First-principles data

DFT-PBEsol predicts that tetragonal NbFeBC in P4/nmm has a volume of the conventional unit cell (Z = 2) of 77.59 Å³.